{"formula": "Ir₃PtPb₄O₁₄", "sg": "Pmna, orthorhombic", "xc": "DFT-r2SCAN", "density [g/cm³]": 11.11, "energy above competing phases [meV/atom]": -4, "cohesive energy [eV/atom]": 4.61, "states at Fermi level [per eV per atom]": 0.31}
{"formula": "CuIrCo₂Zr₈", "sg": "C222, orthorhombic", "xc": "DFT-r2SCAN", "density [g/cm³]": 7.97}
{"formula": "In₆IrGe₂", "sg": "P6̄2m, hexagonal", "xc": "DFT-r2SCAN", "density [g/cm³]": 8.57}
{"formula": "P2O5", "sg": "Fdd2", "xc": "DFT-r2SCAN", "density [g/cm³]": 2.66, "energy above competing phases [meV/atom]": 7, "cohesive energy [eV/atom]": 5.11, "experiment": "density = 2.72 g/cm³ (O-form, orthorhombic); P4O10 (phase not stated): cohesive energy = 1612.8 kcal/mol (298 K, crystalline, thermochemical)"}
{"formula": "Ti₂B₃", "sg": "Cmcm, orthorhombic", "xc": "DFT-r2SCAN", "density [g/cm³]": 4.56, "energy above competing phases [meV/atom]": 1, "cohesive energy [eV/atom]": 6.62, "states at Fermi level [per eV per atom]": 0.27}
{"formula": "Zr₃S₄Te₂", "sg": "P3̄m1, trigonal", "xc": "r2SCAN+D3(BJ)", "density [g/cm³]": 4.785, "mean distance to the nearest neighbour [Å]": 2.637, "lattice constant a [Å]": 3.763, "mean distance from the Zr site to its first shell of neighbours [Å]": 2.564}
{"formula": "Ni₂La₃BaO₈", "sg": "Amm2, orthorhombic", "xc": "r2SCAN+U", "density [g/cm³]": 6.95}
{"formula": "AlGa₂N₂As", "sg": "Cm, monoclinic", "xc": "DFT-PBEsol", "density [g/cm³]": 5.292, "mean distance to the nearest neighbour [Å]": 2.015, "lattice constant a [Å]": 11.37, "lattice constant b [Å]": 3.395, "lattice constant c [Å]": 4.804, "β of the conventional cell [°]": 114.2}